LaAlSe₂ (space group Cm, No. 8); DFT (PBEsol); energy at which optical absorption first reaches 10 per micrometre: 1.154 eV; 589 nm reflectivity: 45.69 %; n(589 nm): 3.249; extinction coefficient at 589 nm: 2.424; n(193 nm): 1.611; extinction coefficient at 193 nm: 2.342